First-principles data

compound, space group, theory, second-order elastic constant C11 [GPa], second-order elastic constant C12 [GPa], second-order elastic constant C13 [GPa], second-order elastic constant C33 [GPa], second-order elastic constant C44 [GPa], second-order elastic constant C66 [GPa]
InBi, P4/nmm, r2SCAN+rVV10, 65.1, 31.7, 29.5, 35.7, 25.0, 18.7
CaAuZn2Ge, I4mm, r2SCAN, 134, 27.0, 64.1, 140, 28.6, 23.2